Computed values

When BaAuIn2Sn in I4mm is calculated with DFT-r2SCAN, the magnitude of the In quadrupole coupling constant is 179 MHz, the highest ν_NQR(In) is 29.0 MHz, the principal component of the electric field gradient at the tin site is -2.74 ×10²¹ V/m² and the ηQ(Sn) is 0.00.
When La3Mg3Ir2In in P-62m is calculated with DFT-r2SCAN, the magnitude of the Mg quadrupole coupling constant is 1.67 MHz and the highest ν_NQR(Mg) is 0.481 MHz.
When MnCd₂PbO₆ in No. 14 is calculated with r2SCAN+U, the magnitude of the Mn quadrupole coupling constant is 8.98 MHz and the highest ν_NQR(Mn) is 2.69 MHz.
When tetragonal Ni₂BaAs₂ is calculated with DFT-r2SCAN, the magnitude of the Ni quadrupole coupling constant is 3.30 MHz, the highest ν_NQR(Ni) is 1.65 MHz, the principal component of the electric field gradient at the arsenic site is 3.81 ×10²¹ V/m², the ηQ(As) is 0.00, the magnitude of the As quadrupole coupling constant is 28.7 MHz and the highest ν_NQR(As) is 14.3 MHz.
We ran DFT-r2SCAN on Sc₂Ag₂CeS₆ in No. 12 and found that its magnitude of the Sc quadrupole coupling constant is 5.63 MHz and its highest ν_NQR(Sc) is 1.19 MHz.
When Ru₄InSr₁₀O₂₀ in No. 87 is calculated with DFT-r2SCAN, the magnitude of the Ru quadrupole coupling constant is 38.7 MHz and the highest ν_NQR(Ru) is 11.3 MHz.
When Pb₂BaCs₂Se₄ in No. 12 is calculated with r2SCAN+rVV10, the magnitude of the Ba quadrupole coupling constant is 30.5 MHz, the highest ν_NQR(Ba) is 15.3 MHz, the principal component of the electric field gradient at the lead site is -20.1 ×10²¹ V/m² and the ηQ(Pb) is 0.12.
When AlGaN₂ in No. 122 is calculated with DFT-r2SCAN, the magnitude of the Al quadrupole coupling constant is 0.758 MHz, the highest ν_NQR(Al) is 0.227 MHz, the principal component of the electric field gradient at the nitrogen site is -2.09 ×10²¹ V/m², the ηQ(N) is 0.81, the magnitude of the N quadrupole coupling constant is 1.03 MHz and the highest ν_NQR(N) is 0.982 MHz.